Simulation summary

When Mg2Al3InTe8 (Pm) is calculated with r²SCAN, the unit cell volume (14 atoms) is 471.1 Å³.